B1 TaC
functional: DFT-PBE
remark: doubtful
density of states within about 0.4 eV of the Fermi energy: 0.310 states/eV per atom